r²SCAN+rVV10 gives Sn2Si3Ge5 (R3m) a unit-cell volume (hexagonal axes) of 717.4 Å³ and a number of formula units Z of 3.
r2SCAN gives LiMgCdGaO4 (Pc, #7) a unit-cell volume (16 atoms) of 197.9 Å³.
r²SCAN+rVV10 predicts that Ge2Ga2S5 (P-3m1, #164) has a unit-cell volume (Z = 1) of 170.8 Å³.
PET-OMat-S (machine-learned potential) gives AuGaSeTe (P4mm) a unit-cell volume of 116.0 Å³, a number of atoms in the cell of 4 and a volume per atom of 29.01 Å³.
r²SCAN+rVV10 gives PuBr4 (C2/m, #12) a unit-cell volume of 659.8 Å³ and a number of atoms in the cell of 20.
r2SCAN predicts that CoPt8 (I4/mmm) has a unit-cell volume of 268.9 Å³, a number of atoms in the cell of 18 and a volume per atom of 14.94 Å³.
r2SCAN gives Mo2Rh4Pt3 (C2/m, #12) a unit-cell volume (18 atoms) of 262.6 Å³.
BLYP gives Sr2Se3 (I41md) a unit-cell volume (20 atoms) of 619.3 Å³ and a volume per atom of 30.97 Å³.
PET-OMat-S (machine-learned potential) predicts that La5AlO9 (P3m1, #156) has a unit-cell volume (Z = 1) of 231.9 Å³ and a volume per atom of 15.46 Å³.
r²SCAN+rVV10 gives AcVO4 (P2_1/c, #14) a unit-cell volume of 353.5 Å³ and a number of atoms in the cell of 24.
PBE gives AuPS4 (P4_2/mcm, #132) a unit-cell volume of 504.2 Å³ and a number of formula units Z of 2.
BEEF-vdW predicts that Cd3Hg2Se4Te (R3m, #160) has a unit-cell volume (hexagonal axes) of 971.9 Å³ and a number of formula units Z of 3.